Simulation summary

Calculations on MgBeZn₂Te₄ (P3m1) with HSE06 yield a volume of the conventional unit cell (8 atoms) of 227.6 Å³ and a volume per atom of 28.45 Å³. Calculations on NbVO₂ (R3̄m) with PBE yield a volume of the conventional unit cell (hexagonal axes, Z = 9) of 408.6 Å³.